First-principles data

| Compound | Space group | System | Method | Result |
|---|---|---|---|---|
| SrCa$_{4}$Se$_{5}$ | No. 12 | calculated at 300 K | r2SCAN+rVV10 | a-axis phonon thermal conductivity κ$_{ph}$ 8.5 W m⁻¹ K⁻¹; b-axis lattice thermal conductivity 10 W m⁻¹ K⁻¹; lattice thermal conductivity along the c axis 8.5 W m⁻¹ K⁻¹ |
| CdSiAsP | No. 24 | calculated at 600 K | r²SCAN | lattice heat conductivity 3.9 W m⁻¹ K⁻¹; k$_{L}$ (no isotope scattering) 3.9 W m⁻¹ K⁻¹; polycrystalline lattice thermal conductivity (100 nm grain size) 1.8 W m⁻¹ K⁻¹; phonon thermal diffusivity D$_{ph}$ 2.2 mm²/s; C$_{V}$ 1.78 MJ/(m³ K); anharmonic phonon line width in % of frequency (heat-capacity-weighted average) 2.3 |
| monoclinic GaAlO$_{3}$ | - | calculated at 600 K | r²SCAN | a-axis phonon thermal conductivity κ$_{ph}$ 8.4 W m⁻¹ K⁻¹; b-axis lattice thermal conductivity 16 W m⁻¹ K⁻¹; lattice thermal conductivity along the c axis 9.8 W m⁻¹ K⁻¹ |
| Ca$_{2}$BiScO$_{6}$ | No. 14 | calculated at 600 K | r²SCAN | a-axis phonon thermal conductivity κ$_{ph}$ 2.2 W m⁻¹ K⁻¹; b-axis lattice thermal conductivity 2.2 W m⁻¹ K⁻¹; lattice thermal conductivity along the c axis 2.4 W m⁻¹ K⁻¹ |
| La$_{2}$Pt$_{2}$O$_{5}$ | No. 84 | calculated at 600 K | r²SCAN | lattice heat conductivity 4.1 W m⁻¹ K⁻¹; k$_{L}$ (no isotope scattering) 4.2 W m⁻¹ K⁻¹; polycrystalline lattice thermal conductivity (100 nm grain size) 3.1 W m⁻¹ K⁻¹; phonon thermal diffusivity D$_{ph}$ 1.5 mm²/s; C$_{V}$ 2.76 MJ/(m³ K); anharmonic phonon line width in % of frequency (heat-capacity-weighted average) 2.2 |
| Fe3(PO4)2(OH)2 | P21/c | at 600 K | r2SCAN+U | lattice heat conductivity 2.0 W m⁻¹ K⁻¹; k$_{L}$ (no isotope scattering) 2.0 W m⁻¹ K⁻¹; polycrystalline lattice thermal conductivity (100 nm grain size) 1.9 W m⁻¹ K⁻¹; phonon thermal diffusivity D$_{ph}$ 0.60 mm²/s; C$_{V}$ 3.27 MJ/(m³ K); anharmonic phonon line width in % of frequency (heat-capacity-weighted average) 7.6 |
| Y$_{4}$N$_{2}$Te$_{2}$S | No. 12 | calculated at 600 K | r²SCAN | a-axis phonon thermal conductivity κ$_{ph}$ 2.2 W m⁻¹ K⁻¹; b-axis lattice thermal conductivity 2.7 W m⁻¹ K⁻¹; lattice thermal conductivity along the c axis 2.0 W m⁻¹ K⁻¹ |
| AgCuZnSiTe$_{4}$ | No. 82 | calculated at 300 K | r2SCAN+rVV10 | a-axis phonon thermal conductivity κ$_{ph}$ 3.0 W m⁻¹ K⁻¹; b-axis lattice thermal conductivity 3.0 W m⁻¹ K⁻¹; lattice thermal conductivity along the c axis 2.3 W m⁻¹ K⁻¹ |
| SrBiO2Cl | Cmcm | at 300 K | r²SCAN | a-axis phonon thermal conductivity κ$_{ph}$ 3.1 W m⁻¹ K⁻¹; b-axis lattice thermal conductivity 0.98 W m⁻¹ K⁻¹; lattice thermal conductivity along the c axis 5.0 W m⁻¹ K⁻¹ |
| CoGaAlO$_{4}$ | No. 76 | calculated at 600 K | r2SCAN+U | a-axis phonon thermal conductivity κ$_{ph}$ 11 W m⁻¹ K⁻¹; b-axis lattice thermal conductivity 11 W m⁻¹ K⁻¹; lattice thermal conductivity along the c axis 12 W m⁻¹ K⁻¹ |
| SrGeS2 | Pm | at 600 K | r²SCAN | lattice heat conductivity 1.3 W m⁻¹ K⁻¹; k$_{L}$ (no isotope scattering) 1.3 W m⁻¹ K⁻¹; polycrystalline lattice thermal conductivity (100 nm grain size) 1.1 W m⁻¹ K⁻¹; phonon thermal diffusivity D$_{ph}$ 0.75 mm²/s; C$_{V}$ 1.73 MJ/(m³ K); anharmonic phonon line width in % of frequency (heat-capacity-weighted average) 7.9 |
| gadolinium cuprate (Gd$_{2}$CuO$_{4}$) | No. 64 | calculated at 600 K | r²SCAN | a-axis phonon thermal conductivity κ$_{ph}$ 2.4 W m⁻¹ K⁻¹; b-axis lattice thermal conductivity 3.6 W m⁻¹ K⁻¹; lattice thermal conductivity along the c axis 4.1 W m⁻¹ K⁻¹ |
| MgCdSe$_{2}$ | No. 115 | calculated at 300 K | r2SCAN+rVV10 | a-axis phonon thermal conductivity κ$_{ph}$ 7.3 W m⁻¹ K⁻¹; b-axis lattice thermal conductivity 7.3 W m⁻¹ K⁻¹; lattice thermal conductivity along the c axis 6.1 W m⁻¹ K⁻¹ |
| FeAl2O4 | I41/amd | at 300 K | r2SCAN+U | lattice heat conductivity 15 W m⁻¹ K⁻¹; k$_{L}$ (no isotope scattering) 15 W m⁻¹ K⁻¹; polycrystalline lattice thermal conductivity (100 nm grain size) 9.0 W m⁻¹ K⁻¹; phonon thermal diffusivity D$_{ph}$ 5.0 mm²/s; C$_{V}$ 2.96 MJ/(m³ K); anharmonic phonon line width in % of frequency (heat-capacity-weighted average) 1.3 |
| cotunnite-type calcium hydride | No. 62 | calculated at 600 K | r²SCAN | lattice heat conductivity 5.0 W m⁻¹ K⁻¹; k$_{L}$ (no isotope scattering) 5.1 W m⁻¹ K⁻¹; polycrystalline lattice thermal conductivity (100 nm grain size) 4.4 W m⁻¹ K⁻¹; phonon thermal diffusivity D$_{ph}$ 1.8 mm²/s; C$_{V}$ 2.78 MJ/(m³ K); anharmonic phonon line width in % of frequency (heat-capacity-weighted average) 6.1 |
| alpha-gadolinium metaborate | - | calculated at 300 K | r²SCAN | lattice heat conductivity 4.1 W m⁻¹ K⁻¹; k$_{L}$ (no isotope scattering) 4.2 W m⁻¹ K⁻¹; polycrystalline lattice thermal conductivity (100 nm grain size) 3.6 W m⁻¹ K⁻¹; phonon thermal diffusivity D$_{ph}$ 1.7 mm²/s; C$_{V}$ 2.40 MJ/(m³ K); anharmonic phonon line width in % of frequency (heat-capacity-weighted average) 2.2 |